With BLYP, we obtain for Y2Zn6Ga in P-3m1, No. 164 an electronic DOS in a window of about ±0.2 eV centered on the Fermi energy of 0.588 states/eV per atom.
Calculations on Sr3SnAs4 in Pnma, No. 62 with r2SCAN+rVV10 with HSE06 band edges yield an n-type pinning energy below the conduction band minimum of 0.13 eV.